{"formula": "trigonal Ba₃SnGe₂O₈", "sg": "P3̄m1", "xc": "r2SCAN shifted to the HSE06 gap", "n(0)": 2.00, "optical permittivity ε_opt": 4.00, "n at 589 nm": 2.07, "long-wavelength birefringence": 0.065, "Δn(589 nm)": 0.054, "Abbe value": 18}
{"formula": "orthorhombic Ir₆Zn₃AlGa₂", "sg": "Immm", "xc": "HSE06", "formation energy from the elements [eV per atom]": -0.60}